DFT results

| formula | method | remark | computed band-gap energy of the gate insulator [eV] |
|---|---|---|---|
| HfₓGe₁₋ₓO₂ (x = 0.7)/GaN stack | dielectric-dependent PBE0 | a learned potential made the glass | 6.057 |
| amorphous Al0.8Sc0.2O1.5 on GaAs | dielectric-dependent PBE0 | a learned potential made the glass; this method failed its lab check | 6.982 |
| Ga₀.₉Ti₀.₁O₁.₅₅/GaN stack | dielectric-dependent PBE0 | a learned potential made the glass | 4.838 |